formula & space group & system & theory & remark & result & experiment \\
\hline
Ni/4H-SiC(000$\bar{1}$) metal-semiconductor junction & - & - & r2SCAN with HSE06 band edges & this method failed its lab check & electron barrier 1.35 eV; hole barrier 1.79 eV & Ni on SiC (4H): Schottky barrier for electrons = 1.4 eV (film, 298 K, n-type epilayer 150 um, ideality factor 1.2, I-V), Schottky barrier for holes = 1.31 eV ((0001) face, p-type, ideality 1.29, I-V) \\
orthorhombic perovskite sodium manganese trifluoride & - & - & optB88-vdW & - & isotropic shear modulus 26.3 GPa; isotropic Young's modulus 69.6 GPa; isotropic Poisson's ratio 0.323; elastic constant C11 119 GPa; elastic constant C12 46.1 GPa; elastic constant C13 54.3 GPa & - \\
hexagonal Co$_{3}$Ge & P6$_{3}$/mmc & double counting: fixed, bands: pbesol, kelvin: 600 & PBEsol+DMFT at 600 K with a fixed double counting & - & magnetic ions' share of the states at the poorer edge of the gap by DMFT, taken as 0 if there is no gap or a wide band sets it 0.00 % & - \\
monoclinic C$_{30}$H$_{32}$Cl$_{2}$Cu$_{2}$N$_{6}$O$_{2}$S$_{2}$ & C2/m & - & r2SCAN+rVV10 shifted to the HSE06 gap & - & calculated onset above band gap 0.06 eV; onset of direct absorption at 10 per μm 2.67 eV; direct absorption at 589 nm 0.00 per μm; efficiency of an ideal solar cell 0.5 μm thick by direct absorption 10.3 % & - \\